Computed values

compound & symmetry & method & result \\
\hline
Al$_2$Pt$_2$MgSr & P-3m1 & r2SCAN meta-GGA & unit cell volume 122.5 Å³; number of atoms in the cell 6; volume per atom 20.42 Å³ \\
NiCo$_3$Te$_8$ & R-3 & r2SCAN meta-GGA & conventional cell volume (hexagonal axes) 755.3 Å³; number of formula units Z 3 \\
Ge$_3$C & Pmn2$_1$ & GGA-PBEsol & unit cell volume 135.4 Å³; number of formula units Z 2 \\
Au$_5$Pt$_{17}$Sr$_3$ & R-3m & r2SCAN meta-GGA & volume of the conventional unit cell (hexagonal axes) 1397 Å³; number of atoms in the cell 75 \\
Ba$_{2}$HfMnO$_{6}$ & P4/mmm & PBE+U & unit-cell volume (Z = 1) 138.4 Å³ \\
K$_2$VO$_9$Se$_2$ & Cc & r2SCAN meta-GGA & cell volume (Z = 4) 878.1 Å³ \\
PtTe2F & C2/m & r2SCAN+rVV10 & conventional cell volume (16 atoms) 361.3 Å³ \\
TiHfN$_2$ & P-6m2 & PET-MAD-S 1.6 (machine-learned potential) & unit cell volume 42.07 Å³; number of formula units Z 1; volume per atom 10.52 Å³ \\
WSnO$_5$ & P-1 & r2SCAN+rVV10 & volume of the unit cell (70 atoms) 847.0 Å³ \\
W$_3$Ge$_2$Si$_4$ & Fmm2 & GGA-PBEsol & volume of the unit cell 501.1 Å³; number of atoms in the cell 36 \\
hcp lutetium & - & r2SCAN+D3(BJ) & unit cell volume 56.77 Å³; number of atoms in the cell 2; volume per atom 28.39 Å³ \\
SnGaAl$_5$ & P4/mmm & PET-OMAD-S (machine-learned potential) & unit cell volume (Z = 1) 132.9 Å³ \\
B20 cobalt monogermanide & - & MACE-MPA-0 (machine-learned potential) & conventional cell volume (Z = 4) 99.14 Å³; volume per atom 12.39 Å³ \\
Mn$_2$CsSbBr$_2$ & P222 & r2SCAN+rVV10 & volume of the conventional unit cell (72 atoms) 2216 Å³ \\
GaS & C2/m & r2SCAN+D3(BJ) & volume of the conventional unit cell 172.0 Å³; number of atoms in the cell 8; volume per atom 21.50 Å³ \\
ZnNi$_6$Fe & P4/mmm & r2SCAN meta-GGA & cell volume (8 atoms) 87.28 Å³ \\
AgCaAs & P-62m & GGA-PBE & unit cell volume (Z = 3) 196.4 Å³ \\
Cr$_2$Mo$_3$ & P4/mmm & GGA-PBEsol & unit-cell volume (10 atoms) 137.2 Å³; volume per atom 13.71 Å³ \\
TaMnS$_4$ & P2/m & r2SCAN+rVV10 & unit cell volume (6 atoms) 120.0 Å³ \\
In$_2$Zr$_6$N & Fm-3m & PET-OMAD-S (machine-learned potential) & unit cell volume 703.3 Å³; number of atoms in the cell 36 \\
cubic perovskite CaMoO3 & Pm-3m & r2SCAN meta-GGA & unit cell volume (Z = 1) 61.25 Å³ \\
InB2N3 & P-6m2 & r2SCAN+D3(BJ) & unit-cell volume 139.7 Å³; number of atoms in the cell 12 \\
LaY3N4 & Cmmm & PET-OMAD-S (machine-learned potential) & cell volume V (Z = 2) 244.2 Å³ \\
AlCoO$_3$ & R-3 & r2SCAN+U & cell volume V (hexagonal axes, Z = 6) 256.2 Å³ \\
HgCuRbTe$_2$ & I-4m2 & HSEsol & volume of the unit cell 297.4 Å³; number of formula units Z 2 \\
HfNbO4 & R-3m & r2SCAN meta-GGA & volume of the unit cell (hexagonal axes, Z = 3) 188.3 Å³ \\
SnOS & P2$_1$3 & SCAN & unit cell volume (12 atoms) 187.8 Å³ \\
Ba2SiS4 & Pnma & r2SCAN+rVV10 & unit cell volume (28 atoms) 746.5 Å³ \\
WTiSSe3 & P3m1 & GFN1-xTB (tight binding) & volume of the conventional unit cell (Z = 1) 109.2 Å³; volume per atom 18.20 Å³ \\
Ge5C & I-4m2 & r2SCAN meta-GGA & volume of the unit cell 226.6 Å³; number of atoms in the cell 12 \\
CuGeSiO$_5$ & Pnnm & r2SCAN+U+rVV10 & unit cell volume 365.4 Å³; number of atoms in the cell 32 \\
PtLi$_2$O$_2$ & Immm & MACE-MPA-0 (machine-learned potential) & unit cell volume 109.3 Å³; number of formula units Z 2 \\